First-principles data

Q: What does DFT (r2SCAN) give for Mo5SiP2 in Immm?
A: The mean Bader basin volume (Mo) is 14.4 Å³, the mean Bader basin volume (Si) is 15.9 Å³ and the mean Bader basin volume (P) is 14.8 Å³.

Q: What does DFT (r2SCAN) give for WBe₂₂ in Fd3̄m?
A: The mean Bader basin volume (W) is 57.4 Å³ and the mean Bader basin volume (Be) is 3.8 Å³.

Q: What does r2SCAN+rVV10 give for La₄GeTe₃ in Cmmm?
A: The mean Bader basin volume (La) is 24.6 Å³, the mean Bader basin volume (Ge) is 38.1 Å³ and the mean Bader basin volume (Te) is 42.9 Å³.

Q: What does DFT (r2SCAN) give for Ti5In2C3 in R-3m?
A: The mean Bader basin volume (Ti) is 9.7 Å³, the mean Bader basin volume (In) is 25.8 Å³ and the mean Bader basin volume (C) is 13.4 Å³.

Q: What does DFT (r2SCAN) give for Ca₃PdSi₃ in C2/m?
A: The mean Bader basin volume (Ca) is 14.3 Å³, the mean Bader basin volume (Pd) is 24.2 Å³ and the mean Bader basin volume (Si) is 28.1 Å³.

Q: What does DFT (r2SCAN) give for YMg₃Ag₂ in P6/mmm?
A: The mean Bader basin volume (Y) is 20.6 Å³, the mean Bader basin volume (Mg) is 9.6 Å³ and the mean Bader basin volume (Ag) is 40.2 Å³.

Task: estimate the r2SCAN+rVV10 result for Ca₅In₄Sb₅ in P4nc.
Answer: mean Bader basin volume (Ca) 15.7 Å³, mean Bader basin volume (In) 27.4 Å³ and mean Bader basin volume (Sb) 43.7 Å³

Task: estimate the DFT (r2SCAN) result for potassium beryllium phosphate in Pna2₁.
Answer: mean Bader basin volume (K) 19.4 Å³, mean Bader basin volume (Be) 1.4 Å³, mean Bader basin volume (P) 2.7 Å³ and mean Bader basin volume (O) 15.7 Å³

Task: estimate the r2SCAN+U result for Ba₂Cu₂AmNbO₈ in P4/mmm.
Answer: mean Bader basin volume (Ba) 21.9 Å³, mean Bader basin volume (Cu) 10.0 Å³, mean Bader basin volume (Am) 16.2 Å³, mean Bader basin volume (Nb) 8.6 Å³ and mean Bader basin volume (O) 12.3 Å³

Q: What does r2SCAN+rVV10 give for Tl₃TbTm₂Se₆ in C2/m?
A: The mean Bader basin volume (Tl) is 30.2 Å³, the mean Bader basin volume (Tb) is 16.9 Å³, the mean Bader basin volume (Tm) is 15.2 Å³ and the mean Bader basin volume (Se) is 33.0 Å³.

Task: estimate the r2SCAN+rVV10 result for AgC3N2H6S in P-1.
Answer: mean Bader basin volume (Ag) 21.3 Å³, mean Bader basin volume (C) 8.6 Å³, mean Bader basin volume (N) 15.8 Å³, mean Bader basin volume (H) 5.3 Å³ and mean Bader basin volume (S) 26.5 Å³

Q: What does DFT (r2SCAN) give for HfIn in P4/mmm?
A: The mean Bader basin volume (Hf) is 18.5 Å³ and the mean Bader basin volume (In) is 24.2 Å³.

Task: estimate the DFT (r2SCAN) result for CaPd₃Sn₂ in C2/m.
Answer: mean Bader basin volume (Ca) 14.4 Å³, mean Bader basin volume (Pd) 21.4 Å³ and mean Bader basin volume (Sn) 22.2 Å³

Q: What does DFT (r2SCAN) give for LaCuAgSn₂ in I4̄m2?
A: The mean Bader basin volume (La) is 24.6 Å³, the mean Bader basin volume (Cu) is 17.5 Å³, the mean Bader basin volume (Ag) is 21.7 Å³ and the mean Bader basin volume (Sn) is 26.3 Å³.

Q: What does DFT (r2SCAN) give for Mg₄PtAg₂ in R3̄m?
A: The mean Bader basin volume (Mg) is 7.0 Å³, the mean Bader basin volume (Pt) is 32.7 Å³ and the mean Bader basin volume (Ag) is 36.1 Å³.

Task: estimate the DFT (r2SCAN) result for Li2UTi2Se6 in C2/m.
Answer: mean Bader basin volume (Li) 3.9 Å³, mean Bader basin volume (U) 20.3 Å³, mean Bader basin volume (Ti) 10.6 Å³ and mean Bader basin volume (Se) 32.6 Å³

Task: estimate the DFT (r2SCAN) result for Rb₂KAsF₆ in Fm3̄m.
Answer: mean Bader basin volume (Rb) 28.2 Å³, mean Bader basin volume (K) 17.4 Å³, mean Bader basin volume (As) 10.6 Å³ and mean Bader basin volume (F) 17.2 Å³

Task: estimate the DFT (r2SCAN) result for MoRu₃ in Pmmn.
Answer: mean Bader basin volume (Mo) 12.7 Å³ and mean Bader basin volume (Ru) 14.4 Å³

Q: What does DFT (r2SCAN) give for ZrFe4Zn8 in I4/mmm?
A: The mean Bader basin volume (Zr) is 15.7 Å³, the mean Bader basin volume (Fe) is 13.0 Å³ and the mean Bader basin volume (Zn) is 14.4 Å³.

Q: What does DFT (r2SCAN) give for yttrium selenide fluoride in P6₃/mmc?
A: The mean Bader basin volume (Y) is 14.1 Å³, the mean Bader basin volume (Se) is 36.4 Å³ and the mean Bader basin volume (F) is 13.7 Å³.

Q: What does DFT (r2SCAN) give for Y₃NS₃ in P2₁/c?
A: The mean Bader basin volume (Y) is 14.7 Å³, the mean Bader basin volume (N) is 16.7 Å³ and the mean Bader basin volume (S) is 31.7 Å³.

Task: estimate the DFT (r2SCAN) result for BaMg₃Ni in Pm3̄m.
Answer: mean Bader basin volume (Ba) 32.2 Å³, mean Bader basin volume (Mg) 13.3 Å³ and mean Bader basin volume (Ni) 57.4 Å³

Q: What does r2SCAN+rVV10 give for CsBaAcBr₆ in P3̄1c?
A: The mean Bader basin volume (Cs) is 40.3 Å³, the mean Bader basin volume (Ba) is 28.9 Å³, the mean Bader basin volume (Ac) is 25.7 Å³ and the mean Bader basin volume (Br) is 47.1 Å³.

Task: estimate the r2SCAN+rVV10 result for actinium(III) iodide in P6₃/m.
Answer: mean Bader basin volume (Ac) 25.8 Å³ and mean Bader basin volume (I) 45.0 Å³

Q: What does r2SCAN+rVV10 give for Nb₂PtSe₂S₄ in C2/m?
A: The mean Bader basin volume (Pt) is 19.6 Å³, the mean Bader basin volume (Nb) is 12.0 Å³, the mean Bader basin volume (Se) is 24.9 Å³ and the mean Bader basin volume (S) is 22.4 Å³.

Task: estimate the DFT (r2SCAN) result for Li₂Ni₁₂P₇ in P6̄.
Answer: mean Bader basin volume (Li) 3.4 Å³, mean Bader basin volume (Ni) 10.7 Å³ and mean Bader basin volume (P) 15.4 Å³

Q: What does r2SCAN+rVV10 give for C₈H₅Cl₂NO₂S₄ in P1̄?
A: The mean Bader basin volume (C) is 8.4 Å³, the mean Bader basin volume (H) is 6.5 Å³, the mean Bader basin volume (O) is 16.6 Å³, the mean Bader basin volume (N) is 10.5 Å³, the mean Bader basin volume (S) is 25.6 Å³ and the mean Bader basin volume (Cl) is 28.7 Å³.

Task: estimate the DFT (r2SCAN) result for Rh₇Pt₄Ga in P1̄.
Answer: mean Bader basin volume (Rh) 13.9 Å³, mean Bader basin volume (Pt) 15.7 Å³ and mean Bader basin volume (Ga) 10.5 Å³

Q: What does DFT (r2SCAN) give for Sc₂TaNbC₄ in P2/m?
A: The mean Bader basin volume (Sc) is 8.9 Å³, the mean Bader basin volume (Ta) is 10.9 Å³, the mean Bader basin volume (Nb) is 10.8 Å³ and the mean Bader basin volume (C) is 13.6 Å³.

Task: estimate the DFT (r2SCAN) result for Ca₂Pd₃AgAl₄ in P4̄m2.
Answer: mean Bader basin volume (Ca) 14.2 Å³, mean Bader basin volume (Pd) 32.1 Å³, mean Bader basin volume (Ag) 26.0 Å³ and mean Bader basin volume (Al) 10.7 Å³

Task: estimate the DFT (r2SCAN) result for Hf₂TiP₂ in P4/mbm.
Answer: mean Bader basin volume (Hf) 14.5 Å³, mean Bader basin volume (Ti) 12.3 Å³ and mean Bader basin volume (P) 19.9 Å³

Task: estimate the DFT (r2SCAN) result for La₄MgFe in F4̄3m.
Answer: mean Bader basin volume (La) 31.8 Å³, mean Bader basin volume (Mg) 30.0 Å³ and mean Bader basin volume (Fe) 27.2 Å³